Simulation summary

Within GGA-PBE, LiHg2Si2 in P4/mbm is found to have a unit cell volume of 199.4 Å³ and a number of atoms in the cell of 10.
Within MACE-MPA-0 (machine-learned potential), RhInBi in F-43m is found to have a cell volume V (Z = 4) of 283.1 Å³ and a volume per atom of 23.59 Å³.
Within GGA-PBE, RuCoNiAl in F-43m is found to have a cell volume of 197.0 Å³, a number of formula units Z of 4 and a volume per atom of 12.31 Å³.
Bi₃SbO₇ in P1̄, No. 2 was studied in r²SCAN, where its cell volume equals 330.4 Å³, its number of atoms in the cell equals 22 and its volume per atom equals 15.02 Å³.